Within r2SCAN+rVV10, Pb0.36Zr0.34Al0.3O1.49 glass (remark: a learned potential made the glass; this method failed its lab check; its conductivities tend to be low) is found to have a thermal conductivity at 100 K from Allen-Feldman theory of 0.312 W/m·K, a thermal conductivity at 150 K from Allen-Feldman theory of 0.440 W/m·K, a thermal conductivity at 200 K from Allen-Feldman theory of 0.532 W/m·K, a thermal conductivity at 250 K from Allen-Feldman theory of 0.597 W/m·K, a thermal conductivity at 400 K from Allen-Feldman theory of 0.699 W/m·K and a thermal conductivity at 500 K from Allen-Feldman theory of 0.730 W/m·K.
Within r2SCAN+rVV10, Sb12Se39Te49 glass (remark: a learned potential made the glass; this method failed its lab check; its conductivities tend to be low) is found to have a thermal conductivity at 100 K from Allen-Feldman theory of 0.134 W/m·K, a thermal conductivity at 150 K from Allen-Feldman theory of 0.139 W/m·K, a thermal conductivity at 200 K from Allen-Feldman theory of 0.141 W/m·K, a thermal conductivity at 250 K from Allen-Feldman theory of 0.142 W/m·K, a thermal conductivity at 400 K from Allen-Feldman theory of 0.143 W/m·K and a thermal conductivity at 500 K from Allen-Feldman theory of 0.143 W/m·K.
Ge0.33Ti0.27Si0.24Ta0.16O2.08 glass was studied in r2SCAN+rVV10 (remark: a learned potential made the glass; this method failed its lab check; its conductivities tend to be low), where its thermal conductivity at 600 K from Allen-Feldman theory equals 0.755 W/m·K.
Within r2SCAN+rVV10, Al0.51Si0.29Ca0.2O1.545 glass (remark: a learned potential made the glass; this method failed its lab check; its conductivities tend to be low) is found to have a thermal conductivity at 100 K from Allen-Feldman theory of 0.474 W/m·K, a thermal conductivity at 150 K from Allen-Feldman theory of 0.683 W/m·K, a thermal conductivity at 200 K from Allen-Feldman theory of 0.828 W/m·K, a thermal conductivity at 250 K from Allen-Feldman theory of 0.932 W/m·K, a thermal conductivity at 400 K from Allen-Feldman theory of 1.11 W/m·K and a thermal conductivity at 500 K from Allen-Feldman theory of 1.16 W/m·K.